With DFT-HSE06, we obtain for OsTaTe₄ (Pmn2₁, orthorhombic) a theoretical band gap with SOC of 0.00 eV.
Calculations on ScYCTe (P6̄m2, hexagonal) with DFT-r2SCAN yield a theoretical band gap with SOC of 0.00 eV.